crystal & symmetry & case & functional & remark & result \\
\hline
Mg$_{5}$In$_{4}$Bi & P4/mmm & - & DFT (r2SCAN) & - & energy of formation -0.09 eV/atom \\
AlGa$_{3}$N$_{4}$(010) [wurtzite (11-20)]/AlInP$_{2}$(100) [zincblende (110)] heterojunction & - & - & r2SCAN+rVV10 with HSE06 band edges & - & valence offset (film less substrate) -1.46 eV; conduction offset (film less substrate) 0.0808 eV \\
Ag$_{3}$ZnO$_{2}$ & P31m & - & DFT (r2SCAN) & - & density 8.22 g/cm³; energy above competing phases 31 meV/atom; cohesive energy 3.23 eV/atom; states at Fermi level 0.12 per eV per atom \\
W10O29 & P2/m & (10-1) surface, ending in O over O, WO2, O, O and WO2 & DFT (r2SCAN) & - & work function 4.95 eV \\
LaMgZn$_{2}$In & I$\bar{4}$m2 & - & DFT (r2SCAN) & - & resistivity rise at 300 K 0.35 % per K; resistivity at 77 K 4.1 μΩ cm; resistivity of 8nm wire along best of three axes at 300 K 36 μΩ cm; current weighted mean free path at 300 K 8.0 nm; Drude lifetime at 300 K 11 fs; electronic thermal conductivity by Wiedemann Franz at 300 K 34 W/(m K) \\
SrCu$_{2}$O$_{4}$ & I4$_{1}$/a & substitutional La on the Sr site, equilibrated with the crystal's decomposition phases & r2SCAN with HSE06 band edges & further charges may be stable & formation energy with Fermi level in mid gap -0.77 eV \\
BaSr3Bi2O & I4mm & - & r2SCAN+rVV10 and r2SCAN & signs depend on the cell's orientation & piezoelectric stress coefficient (e15) 0.10 C/m²; piezoelectric stress coefficient (e31) 0.10 C/m²; piezoelectric stress coefficient (e33) -1.04 C/m² \\
LuNiGe$_{2}$ & Immm & - & DFT (r2SCAN) & - & shear modulus 61.4 GPa; Young's modulus 157 GPa; Poisson ratio 0.28; density 9.35 g/cm³; hydrostatic bulk modulus 117 GPa; universal anisotropy index 0.34 \\
Cr$_{3}$Ru gate electrode on a-HfO$_{2}$ & - & - & r2SCAN with HSE06 band edges & a learned potential made the glass; doubtful & hole barrier 3.842 eV \\
La$_{3}$MnPt$_{8}$ & R3m & - & DFT (r2SCAN) & - & plasma frequency 3.12 eV; rms Fermi velocity 3.98 ×10⁵ m/s; resistivity times mean free path 21.3 ×10⁻¹⁶ Ω m²; lowest plasma frequency 2.95 eV; highest plasma frequency 3.20 eV; resistivity times mean free path along best axis 19.7 ×10⁻¹⁶ Ω m² \\
Mg$_{2}$Ti$_{3}$ & I4/mmm & - & DFT (r2SCAN) & - & volume 19.1 Å³/atom \\
LaPtZn & P$\bar{6}$m2 & - & DFT (r2SCAN) & - & volume 22.4 Å³/atom \\
Co$_{2}$MnGe$_{0.25}$Ga$_{0.75}$ & Fm$\bar{3}$m & random alloy & DFT (r2SCAN) & - & mixing energy -5.6 meV/atom; interaction parameter -0.120 eV per shared site; net spin moment 1.12 μB/atom; density 8.83 g/cm³; volume above Vegard's law -0.1 % \\
Y$_{2}$Fe$_{6}$Co$_{6}$P$_{7}$ & P$\bar{6}$ & - & DFT (r2SCAN) & - & resistivity times mean free path along worst axis 117 ×10⁻¹⁶ Ω m²; spin polarisation of current 16 % \\
La$_{6}$Te$_{3}$SeS$_{2}$ & C2/m & - & r2SCAN+rVV10 & - & interband ε2 (3 eV) 4.1; interband ε2 (5 eV) 7.6 \\
WN(0001) deposited on CdF$_{2}$(111) & - & - & r2SCAN+rVV10 & - & shortest distance across 2.00 Å; interface dipole 0.344 eV \\
IrPt3 & Pm-3m & - & hybrid DFT (HSE06) & - & density of states within about 0.4 eV of the Fermi level 1.021 states/eV per atom \\
La$_{5}$Sn$_{4}$ & Pnma & - & DFT (r2SCAN) & - & mean Bader basin volume (La) 26.5 Å³; mean Bader basin volume (Sn) 42.8 Å³ \\
Ca$_{2}$Ge & Fm$\bar{3}$m & H at an interstitial site & hybrid DFT (HSE06) & further charges may be stable & transition level above valence band (+1/-1) 0.90 eV; transition level below conduction band (+1/-1) 0.13 eV \\
BaGe$_{3}$O$_{4}$ & P$\bar{6}$2c & +1.6% (10$\bar{1}$0) biaxial strain & DFT (r2SCAN) & - & volume 17.2 Å³/atom \\
sellaite (MgF$_{2}$) & - & substitutional Y on the Mg site, under the most favorable growth conditions for the defect & r2SCAN with HSE06 band edges & further charges may be stable & formation energy with Fermi level at valence band top (charge +1) -5.88 eV \\
Fe$_{2}$PdPt$_{6}$ & C2/m & - & DFT (r2SCAN) & - & mean Bader charge (Fe) 0.99 e; mean Bader charge (Pd) -0.07 e; mean Bader charge (Pt) -0.32 e \\
Ni$_{7}$Al & I4/mmm & - & hybrid DFT (HSE06) & doubtful & energy of formation -0.26 eV/atom \\
Be$_{2}$GePbP$_{4}$ & I$\bar{4}$ & - & hybrid DFT (HSE06) & - & density 4.617 g/cm³; mean distance to the nearest neighbour 2.244 Å; lattice constant a 5.321 Å; lattice constant c 10.71 Å; mean distance from the Pb site to its 4 nearest neighbours 2.559 Å \\